| formula | symmetry | functional | result |
|---|---|---|---|
| Zr2IrAl8 | P4/mmm | r²SCAN | resistivity times mean free path along worst axis 28.0 ×10⁻¹⁶ Ω m² |
| MgTi2FeIr2Al2 | P-4m2 | r²SCAN | resistivity times mean free path along worst axis 27.3 ×10⁻¹⁶ Ω m² |
| Ba3AlS5 | I4/mcm | r²SCAN+rVV10 | resistivity times mean free path along worst axis 57.3 ×10⁻¹⁶ Ω m²; spin polarisation of current -88 % |
| Mo2Rh9Pd | P4/mmm | r²SCAN | resistivity times mean free path along worst axis 14.6 ×10⁻¹⁶ Ω m² |
| Y3In2Al | Cmmm | r²SCAN | resistivity times mean free path along worst axis 26.5 ×10⁻¹⁶ Ω m² |
| SrPd4Zn8 | I4/mmm | r²SCAN | resistivity times mean free path along worst axis 21.8 ×10⁻¹⁶ Ω m² |
| Ir2Zn5Ga | Immm | r²SCAN | resistivity times mean free path along worst axis 32.1 ×10⁻¹⁶ Ω m² |
| Mg5Rh6Ga | Immm | r²SCAN | resistivity times mean free path along worst axis 10.6 ×10⁻¹⁶ Ω m² |